With DFT (PBEsol), we obtain for Y2Pd4SnSi3 (Amm2) a volume of the conventional unit cell of 356.7 Å³ and a number of formula units Z of 2. Calculations on Zr3Co3Sb4 (Fdd2) with r2SCAN meta-GGA yield a conventional cell volume (80 atoms) of 1518 Å³ and a volume per atom of 18.98 Å³. Calculations on ZrTiV2Co4Si4 (Pm) with DFT (PBE) yield a conventional cell volume of 155.9 Å³ and a number of formula units Z of 1. With MS1, we obtain for Hf2Ta3WC6 (P-3m1) a volume of the unit cell (12 atoms) of 135.4 Å³. Calculations on Sr3MgFe2O9 (P3m1) with PET-OMat-S (machine-learned potential) yield a volume of the conventional unit cell (Z = 1) of 180.5 Å³. Calculations on double perovskite Ca3WO6 with r2SCAN+D4 yield a volume of the unit cell (20 atoms) of 254.8 Å³. With r2SCAN meta-GGA, we obtain for NbRuPdCu (Pmmm) a cell volume V (Z = 1) of 57.18 Å³. With r2SCAN meta-GGA, we obtain for RbKBi2O6 (P4/mmm) a unit cell volume of 150.3 Å³, a number of formula units Z of 1 and a volume per atom of 15.03 Å³. With DFT (PBEsol), we obtain for CuCo2MnGe2 (P-3m1) a cell volume of 71.81 Å³, a number of atoms in the cell of 6 and a volume per atom of 11.97 Å³. With DFT (PBEsol), we obtain for Mg3InO (Pm-3m) a cell volume V of 82.31 Å³, a number of atoms in the cell of 5 and a volume per atom of 16.46 Å³. Calculations on cubic spinel CdIn2O4 with r2SCAN meta-GGA yield a volume of the conventional unit cell (Z = 8) of 779.0 Å³. With r2SCAN+U, we obtain for Pb2FeNbO6 (Amm2) a unit cell volume (20 atoms) of 263.2 Å³. With Stillinger-Weber (force field), we obtain for CdZn5S3Se3 (P3m1) a unit cell volume (12 atoms) of 266.2 Å³ and a volume per atom of 22.18 Å³. With BEEF-vdW, we obtain for Ti4NiZn (P4/mmm) a unit-cell volume (Z = 1) of 93.49 Å³. Calculations on SrAl2Ge2O8 (P-3) with r2SCAN meta-GGA yield a volume of the unit cell of 189.9 Å³ and a number of formula units Z of 1. With HSE06 hybrid DFT, we obtain for Sr3GaN3 (P63/m) a unit-cell volume of 267.7 Å³, a number of formula units Z of 2 and a volume per atom of 19.12 Å³. With r2SCAN meta-GGA, we obtain for SrMgPd2Al (I-4m2) a unit cell volume of 209.9 Å³ and a number of atoms in the cell of 10. With WC, we obtain for BaSrMgB2S6 (Cm) a volume of the unit cell (22 atoms) of 468.6 Å³. Calculations on CaNbO3 (R-3m) with optPBE-vdW yield a cell volume (hexagonal axes) of 195.6 Å³ and a number of formula units Z of 3. With r2SCAN meta-GGA, we obtain for YbSc3(BO3)4 (P-1) a cell volume V (20 atoms) of 207.2 Å³. With rev-vdW-DF2, we obtain for CrS2 (P-3m1) a unit-cell volume (Z = 1) of 50.30 Å³. With PET-OMat-S (machine-learned potential), we obtain for Pt10GaSn (P-1) a unit-cell volume of 190.8 Å³ and a number of formula units Z of 1. With r2SCAN meta-GGA, we obtain for FeCo2Pt (I4/mmm) a cell volume V of 99.44 Å³, a number of formula units Z of 2 and a volume per atom of 12.43 Å³. With DFT-LDA, we obtain for W2S3Te (C2/m) a cell volume of 451.8 Å³ and a number of atoms in the cell of 24. Calculations on PtS2 (P-3m1) with PBE+D3(BJ) yield a unit cell volume (Z = 1) of 51.75 Å³. Calculations on Zr3S2Se4 (R3) with PET-OMat-S+D3(BJ) (machine-learned potential) yield a conventional cell volume (hexagonal axes) of 636.7 Å³ and a number of atoms in the cell of 27. With r2SCAN meta-GGA, we obtain for HfTa2O6 (P42/mnm) a volume of the conventional unit cell (Z = 2) of 216.9 Å³. Calculations on In5AsSb4 (Cm) with r2SCAN+SOC yield a unit cell volume of 675.6 Å³ and a number of atoms in the cell of 20. With DFT (PBE), we obtain for TiGeO4 (Cmmm) a conventional cell volume of 123.0 Å³, a number of atoms in the cell of 12 and a volume per atom of 10.25 Å³. Calculations on CeMn2Ge4O12 (P4/nbm) with r2SCAN+U yield a unit cell volume of 479.2 Å³, a number of formula units Z of 2 and a volume per atom of 12.61 Å³. With PET-OMAD-S (machine-learned potential), we obtain for PtCu3 (Pmmm) a cell volume V of 49.45 Å³ and a number of atoms in the cell of 4. With DFT (PBE), we obtain for FeS (P63/mmc) a volume of the conventional unit cell of 49.00 Å³ and a number of formula units Z of 2.